Simulation summary

Formula	Space group	Case	Theory	Remark	Result
Ba2MgMoO6	Fm-3m	substitutional La impurity at the Ba site	r²SCAN with HSE06 band edges	further charges may be stable	zero-phonon line for hole capture in charge state 0 2.86 eV; relaxation energy for hole capture in charge state 0 0.88 eV; average phonon energy for hole capture in charge state 0 70 meV; lower limit of the Huang-Rhys parameter for hole capture at q = 0 12.5; classical activation barrier to radiationless hole capture at a centre of charge 0 1.12 eV; peak emission energy Eem for hole capture at charge 0 (if radiative) 1.99 eV
BaCaAsF	P4/nmm	-	r²SCAN+rVV10	-	electron effective mass in the ab plane 1.1 mₑ; electron mass parallel to the c-axis 0.78 mₑ
GdTeSe2O	P4/nmm	[100]–[001] shear strain: +1.2%	HSE06	-	total magnetic moment per atom 1.40 μ_B/atom
Zn2P2S6	C2/m	(001) surface, ending in 3 S over P	r²SCAN+rVV10	-	S surface-atom displacement along the outward normal, referenced to the slab center 0.01 Å
beta-SeO2	-	-	r²SCAN+rVV10	-	electron occupation of the 4p subshell per selenium atom 2.1; centre of gravity of the occupied Se 4p states with respect to the top of the valence band -4.85 eV; electron occupation of the 2p subshell per oxygen atom 4.7; centre of gravity of the occupied O 2p states with respect to the top of the valence band -2.62 eV
NbMnRu2	Fm-3m	-	r²SCAN	-	electronic density of states at the Fermi level N(EF) 0.77 per eV per atom
BaCa2LaPd	P4/mmm	-	r²SCAN	-	CIELAB lightness 80; CIE a* -1; CIE 1976 b* coordinate 6; CIELAB chroma 6
CaTa4O11	P6322	Ca migration by the vacancy mechanism, charge: 2, path: the easiest	r²SCAN on a learned potential's paths	-	E_mig 1.95 eV
LaScSe2	R-3m	-	MS-B86bl	-	atomic volume 24.2 Å3/atom
Cs3ScU2Te6	C2/m	-	r²SCAN+rVV10	-	total magnetic moment per atom 0.50 μ_B/atom
Hf2Sb2S7	Imm2	-	r²SCAN+rVV10	-	convex hull distance ΔE_hull 116 meV per atom; cohesive energy Ec 4.70 eV/atom; mass density 4.90 g/cm3; energy of formation including the spin-orbit interaction -1.008 eV/atom
InGaSe3	P61	-	r²SCAN+rVV10	-	theoretical min. direct gap 1.87 eV
CsAgVBr6	C2	-	HSE06	-	theoretical E_gap 1.14 eV
EuZnGe	P63/mmc	(10-10) surface, ending in half a plane of Eu over ZnGe	r²SCAN	-	surface formation energy 1.24 J m⁻²
Cu2UO2(PO4)2	C2/m	-	r²SCAN	without LO-TO splitting	top zone-centre optical mode 1127 cm^-1
FeOTe	Pmma	-	r²SCAN+rVV10	-	N(EF) with SOC 0.56 per eV per atom